Simulation summary

## AuPtNb2 (space group P4/mmm)
rSCAN results
unit cell volume: 66.95 Å³
number of atoms in the cell: 4
volume per atom: 16.74 Å³